Calculated properties

Formula & Symmetry & Theory & Result \\
\hline
cubic NbMo & Pm-3m & revTPSS & cell volume V (2 atoms) 32.92 Å³ \\
chalcopyrite cadmium silicon arsenide & - & r2SCAN+rVV10 & conventional cell volume 378.7 Å³; number of formula units Z 4 \\
hexagonal Mg3Y3AuCu2 & P-62m & PET-OMAD-S (machine-learned potential) & volume of the conventional unit cell (Z = 1) 190.8 Å³ \\
cubic TaRu2In & Fm-3m & GGA-PBEsol & cell volume V 250.0 Å³; number of atoms in the cell 16 \\
monoclinic Ta2NbVS10 & Pm & PET-MAD-S 1.6+D3(BJ) (machine-learned potential) & conventional cell volume 374.5 Å³; number of formula units Z 1 \\
La8Ge5Se & I-4 & r²SCAN & unit-cell volume (Z = 2) 815.1 Å³ \\
half-Heusler ScPtSb & F-43m & PET-OMat-S (machine-learned potential) & volume of the unit cell (Z = 4) 260.9 Å³ \\
HfTe2 & P-3m1 & LDA & volume of the unit cell (Z = 1) 82.29 Å³; volume per atom 27.43 Å³ \\
rhombohedral CuGaTe2 (copper gallium telluride) & R-3m & HSE & unit cell volume (hexagonal axes, Z = 3) 270.5 Å³ \\
tetragonal Li3Be3As2P & P4/nmm & r²SCAN & cell volume (18 atoms) 251.3 Å³; volume per atom 13.96 Å³ \\
orthorhombic TaTcSi & Ima2 & r²SCAN & unit cell volume 531.4 Å³; number of atoms in the cell 36 \\
cubic Ba4Te3O & Pm-3m & r²SCAN & volume of the unit cell (8 atoms) 319.3 Å³ \\
Cu8Al & I4/mmm & r²SCAN & unit cell volume 211.0 Å³; number of formula units Z 2; volume per atom 11.72 Å³ \\
rhombohedral AlB & R3m & HSE & cell volume V (hexagonal axes, Z = 6) 133.7 Å³ \\
orthorhombic CsPrZnTe3 & Cmcm & r²SCAN & cell volume V 936.5 Å³; number of formula units Z 4 \\
trigonal V3CrGa2N2 & P3m1 & r²SCAN & volume of the unit cell 93.36 Å³; number of atoms in the cell 8; volume per atom 11.67 Å³ \\